r²SCAN+U gives CuCoInO4 (P1) a conventional cell volume (21 atoms) of 241.3 Å³.